| Crystal | Space group | Case | Method | Result | expt. |
|---|---|---|---|---|---|
| HfPtGe | P31m | Co substituting for Pt, 1 in 9 | DFT-r2SCAN | unit cell dimension c 3.887 Å; per-atom volume change ΔV/V$_0$ -1.146 % | - |
| N | #136 | - | rev-vdW-DF2 | unit cell dimension c 5.235 Å; crystal density 1.140 g/cm3; mean NN distance 1.111 Å | N2 (cubic, Pa-3): density 1.03 g/cm³ (20 K) |